Simulation summary

G0W0@r²SCAN predicts that CaMgBi2 (P4/nmm) (remark: a lower bound) has a hot-electron lifetime at 2 eV (G0W0) of 32.9 fs and a hot-electron inelastic mean free path at 2 eV calculated with G0W0 of 15.6 nm.
G0W0@r²SCAN gives B19 WIr (Pmma) a hot-electron lifetime at 2 eV (G0W0) of 11.3 fs, a hot-electron inelastic mean free path at 2 eV calculated with G0W0 of 4.7 nm, a hot-electron inelastic mean free path at 5 eV calculated with G0W0 of 1.6 nm, a τ_h at 2 eV (G₀W₀) of 7.6 fs and a G0W0 hole inelastic mean free path at 2 eV of 2.9 nm.
G0W0@r²SCAN gives MgV4Ru5 (P4/mmm) a hot-electron lifetime at 2 eV (G0W0) of 2.4 fs, a hot-electron inelastic mean free path at 2 eV calculated with G0W0 of 0.6 nm, a hot-electron inelastic mean free path at 5 eV calculated with G0W0 of 1.1 nm, a τ_h at 2 eV (G₀W₀) of 11.3 fs and a G0W0 hole inelastic mean free path at 2 eV of 3.52 nm.
G0W0@r²SCAN gives Ti4C3S (P63/mmc) a hot-electron lifetime at 2 eV (G0W0) of 6.0 fs, a hot-electron inelastic mean free path at 2 eV calculated with G0W0 of 1.5 nm, a hot-electron inelastic mean free path at 5 eV calculated with G0W0 of 0.4 nm, a τ_h at 2 eV (G₀W₀) of 15.9 fs and a G0W0 hole inelastic mean free path at 2 eV of 6.1 nm.
G0W0@r²SCAN gives CoTiTe (F-43m) a hot-electron lifetime at 2 eV (G0W0) of 1.4 fs, a hot-electron inelastic mean free path at 2 eV calculated with G0W0 of 0.7 nm, a hot-electron inelastic mean free path at 5 eV calculated with G0W0 of 0.6 nm, a τ_h at 2 eV (G₀W₀) of 8.1 fs and a G0W0 hole inelastic mean free path at 2 eV of 1.2 nm.
G0W0@r²SCAN predicts that Hf2Ga3 (I4/mmm) has a hot-electron lifetime at 2 eV (G0W0) of 8.9 fs, a hot-electron inelastic mean free path at 2 eV calculated with G0W0 of 5.1 nm, a hot-electron inelastic mean free path at 5 eV calculated with G0W0 of 1.02 nm, a τ_h at 2 eV (G₀W₀) of 5.7 fs and a G0W0 hole inelastic mean free path at 2 eV of 3.3 nm.
G0W0@r²SCAN predicts that Pt2Ge3 (Pnma) has a hot-electron lifetime at 2 eV (G0W0) of 12.5 fs, a hot-electron inelastic mean free path at 2 eV calculated with G0W0 of 6.1 nm, a hot-electron inelastic mean free path at 5 eV calculated with G0W0 of 1.5 nm, a τ_h at 2 eV (G₀W₀) of 9.5 fs and a G0W0 hole inelastic mean free path at 2 eV of 2.9 nm.
G0W0@r²SCAN gives Ac4P3S (Cmmm) a hot-electron lifetime at 2 eV (G0W0) of 4.7 fs, a hot-electron inelastic mean free path at 2 eV calculated with G0W0 of 3.7 nm, a hot-electron inelastic mean free path at 5 eV calculated with G0W0 of 1.1 nm, a τ_h at 2 eV (G₀W₀) of 13.9 fs and a G0W0 hole inelastic mean free path at 2 eV of 3.4 nm.
G0W0@r²SCAN predicts that Sc3Se2S2 (C2/m) has a hot-electron lifetime at 2 eV (G0W0) of 1.9 fs, a hot-electron inelastic mean free path at 2 eV calculated with G0W0 of 0.3 nm, a hot-electron inelastic mean free path at 5 eV calculated with G0W0 of 0.9 nm, a τ_h at 2 eV (G₀W₀) of 19.7 fs and a G0W0 hole inelastic mean free path at 2 eV of 5.5 nm.
G0W0@r²SCAN predicts that NaCaPt4 (F-43m) has a hot-electron lifetime at 2 eV (G0W0) of 7.2 fs, a hot-electron inelastic mean free path at 2 eV calculated with G0W0 of 3.8 nm, a hot-electron inelastic mean free path at 5 eV calculated with G0W0 of 0.7 nm, a τ_h at 2 eV (G₀W₀) of 5.3 fs and a G0W0 hole inelastic mean free path at 2 eV of 1.8 nm.